crystal, space group, case, method, result
sulvanite (VCu₃S₄), -, -, the Bethe-Salpeter equation (on r2SCAN's bands), Bethe-Salpeter binding energy Eb of the first singlet exciton 0.355 eV; energy difference ΔE between the first non-dark singlet state and the lowest singlet state 208 meV; exciton singlet–triplet splitting 75.3 meV
xenotime-type lutetium orthoarsenate, -, -, the Bethe-Salpeter equation (on r2SCAN's bands), Bethe-Salpeter binding energy Eb of the first singlet exciton 0.715 eV; energy offset ΔE of the lowest optically bright exciton from the lowest singlet state 373 meV; total oscillator strength per unit volume of the lowest-energy bright exciton 1.08 per nm³; first bright exciton's oscillator strength in its most strongly absorbed polarisation 1.6 per nm³; exciton singlet–triplet splitting 359.8 meV
tetragonal TaRbO₂Cl₂, P4/mmm, gap: G0W0, the Bethe-Salpeter equation (on r2SCAN's bands), Bethe-Salpeter binding energy Eb of the first singlet exciton 0.990 eV; energy offset ΔE of the lowest optically bright exciton from the lowest singlet state 342 meV; first bright exciton's oscillator strength in its most strongly absorbed polarisation 14.7 per nm³; exciton singlet–triplet splitting 18.5 meV
NbS2Br2, C2/m, -, the Bethe-Salpeter equation (on r2SCAN's bands), Bethe-Salpeter binding energy Eb of the first singlet exciton 0.568 eV; energy difference ΔE between the first non-dark singlet state and the lowest singlet state 329 meV; exciton singlet–triplet splitting 193.8 meV
elpasolite ScNaCs₂Br₆, -, -, the Bethe-Salpeter equation (on r2SCAN's bands), Bethe-Salpeter binding energy Eb of the first singlet exciton 1.533 eV; energy offset ΔE of the lowest optically bright exciton from the lowest singlet state 404 meV; total oscillator strength per unit volume of the lowest-energy bright exciton 1.44 per nm³; exciton singlet–triplet splitting 110.3 meV
rhombohedral AcRbS₂, R-3m, -, the Bethe-Salpeter equation (on r2SCAN's bands), Bethe-Salpeter binding energy Eb of the first singlet exciton 0.495 eV; energy offset ΔE of the lowest optically bright exciton from the lowest singlet state 67 meV; energy difference ΔE between the first non-dark singlet state and the lowest singlet state 2 meV; total oscillator strength per unit volume of the lowest-energy bright exciton 3.40 per nm³; first bright exciton's oscillator strength in its most strongly absorbed polarisation 5.1 per nm³; exciton singlet–triplet splitting 152.3 meV
Na2O2, P-62m, gap: G0W0, the Bethe-Salpeter equation (on r2SCAN's bands), Bethe-Salpeter binding energy Eb of the first singlet exciton 2.846 eV; energy difference ΔE between the lowest bright exciton and the lowest singlet state 2026 meV; energy difference ΔE between the first non-dark singlet state and the lowest singlet state 0.000 meV; total oscillator strength per unit volume of the lowest-energy bright exciton 0.38 per nm³; first bright exciton's oscillator strength in its most strongly absorbed polarisation 0.6 per nm³; exciton singlet–triplet splitting 1106.9 meV
rhombohedral PaYO₄, R-3m, gap: HSE06, the Bethe-Salpeter equation (on r2SCAN's bands), Bethe-Salpeter binding energy Eb of the first singlet exciton 0.849 eV; energy offset ΔE of the lowest optically bright exciton from the lowest singlet state 377 meV; total oscillator strength per unit volume of the lowest-energy bright exciton 0.70 per nm³; first bright exciton's oscillator strength in its most strongly absorbed polarisation 1.0 per nm³; exciton singlet–triplet splitting 283.0 meV
CaLu2O4, Fd-3m, gap: HSE06, the Bethe-Salpeter equation (on r2SCAN's bands), Bethe-Salpeter binding energy Eb of the first singlet exciton 0.479 eV; energy offset ΔE of the lowest optically bright exciton from the lowest singlet state 0.000 meV; total oscillator strength per unit volume of the lowest-energy bright exciton 2.98 per nm³; first bright exciton's oscillator strength in its most strongly absorbed polarisation 3.0 per nm³
trigonal TiMgTeO₆, P312, -, the Bethe-Salpeter equation (on r2SCAN's bands), Bethe-Salpeter binding energy Eb of the first singlet exciton 0.861 eV; energy offset ΔE of the lowest optically bright exciton from the lowest singlet state 0.000 meV; total oscillator strength per unit volume of the lowest-energy bright exciton 0.38 per nm³; first bright exciton's oscillator strength in its most strongly absorbed polarisation 0.6 per nm³; exciton singlet–triplet splitting 179.7 meV
Na2SnTeO6, P21/c, -, the Bethe-Salpeter equation (on r2SCAN's bands), Bethe-Salpeter binding energy Eb of the first singlet exciton 0.385 eV; energy difference ΔE between the first non-dark singlet state and the lowest singlet state 385 meV; exciton singlet–triplet splitting 83.2 meV
downeyite (selenious anhydride), -, -, the Bethe-Salpeter equation (on r2SCAN's bands), Bethe-Salpeter binding energy Eb of the first singlet exciton 1.109 eV; energy offset ΔE of the lowest optically bright exciton from the lowest singlet state 19 meV; energy difference ΔE between the first non-dark singlet state and the lowest singlet state 19 meV; total oscillator strength per unit volume of the lowest-energy bright exciton 3.64 per nm³; first bright exciton's oscillator strength in its most strongly absorbed polarisation 10.9 per nm³; exciton singlet–triplet splitting 565.3 meV
monoclinic InNO₂Cl₂, C2/c, -, the Bethe-Salpeter equation (on r2SCAN's bands), Bethe-Salpeter binding energy Eb of the first singlet exciton 2.786 eV; energy difference ΔE between the lowest bright exciton and the lowest singlet state 1645 meV; total oscillator strength per unit volume of the lowest-energy bright exciton 0.48 per nm³; first bright exciton's oscillator strength in its most strongly absorbed polarisation 1.5 per nm³; exciton singlet–triplet splitting 1190.6 meV
monoclinic CaOHF, P2₁/m, gap: G0W0, the Bethe-Salpeter equation (on r2SCAN's bands), Bethe-Salpeter binding energy Eb of the first singlet exciton 1.233 eV; energy offset ΔE of the lowest optically bright exciton from the lowest singlet state 0.000 meV; energy difference ΔE between the first non-dark singlet state and the lowest singlet state 0.000 meV; total oscillator strength per unit volume of the lowest-energy bright exciton 2.12 per nm³; first bright exciton's oscillator strength in its most strongly absorbed polarisation 6.3 per nm³; exciton singlet–triplet splitting 196.1 meV
rhombohedral potassium tribromide, R-3m, -, the Bethe-Salpeter equation (on r2SCAN's bands), Bethe-Salpeter binding energy Eb of the first singlet exciton 1.924 eV; energy offset ΔE of the lowest optically bright exciton from the lowest singlet state 1214 meV; exciton singlet–triplet splitting 550.3 meV
Hg3Cl2, I4/mmm, -, the Bethe-Salpeter equation (on r2SCAN's bands), Bethe-Salpeter binding energy Eb of the first singlet exciton 0.362 eV; energy difference ΔE between the first non-dark singlet state and the lowest singlet state 17 meV
orthorhombic Hg₂BOF₃, Pnma, -, the Bethe-Salpeter equation (on r2SCAN's bands), Bethe-Salpeter binding energy Eb of the first singlet exciton 0.746 eV
trigonal Sr₂SF₂, P-3m1, -, the Bethe-Salpeter equation (on r2SCAN's bands), Bethe-Salpeter binding energy Eb of the first singlet exciton 0.751 eV; energy offset ΔE of the lowest optically bright exciton from the lowest singlet state 314 meV; total oscillator strength per unit volume of the lowest-energy bright exciton 1.57 per nm³; exciton singlet–triplet splitting 176.9 meV
TiGe2O6, P-31m, -, the Bethe-Salpeter equation (on r2SCAN's bands), Bethe-Salpeter binding energy Eb of the first singlet exciton 0.730 eV; energy offset ΔE of the lowest optically bright exciton from the lowest singlet state 87 meV; total oscillator strength per unit volume of the lowest-energy bright exciton 0.72 per nm³; exciton singlet–triplet splitting 119.6 meV
monoclinic In₄Mg₅Li₆Cl₂₀, C2/m, -, the Bethe-Salpeter equation (on r2SCAN's bands), Bethe-Salpeter binding energy Eb of the first singlet exciton 0.735 eV; energy offset ΔE of the lowest optically bright exciton from the lowest singlet state 0.000 meV; energy difference ΔE between the first non-dark singlet state and the lowest singlet state 0.000 meV; total oscillator strength per unit volume of the lowest-energy bright exciton 2.04 per nm³; first bright exciton's oscillator strength in its most strongly absorbed polarisation 6.1 per nm³; exciton singlet–triplet splitting 743.9 meV
scheelite-type barium tungsten oxide, -, gap: HSE06, the Bethe-Salpeter equation (on r2SCAN's bands), Bethe-Salpeter binding energy Eb of the first singlet exciton 2.201 eV; energy offset ΔE of the lowest optically bright exciton from the lowest singlet state 371 meV; total oscillator strength per unit volume of the lowest-energy bright exciton 0.47 per nm³; first bright exciton's oscillator strength in its most strongly absorbed polarisation 1.4 per nm³; exciton singlet–triplet splitting 302.6 meV
hexagonal Nb₂Ba₃RaO₉, P6₃/m, gap: G0W0, the Bethe-Salpeter equation (on r2SCAN's bands), Bethe-Salpeter binding energy Eb of the first singlet exciton 1.251 eV; energy difference ΔE between the first non-dark singlet state and the lowest singlet state 205 meV; exciton singlet–triplet splitting 123.4 meV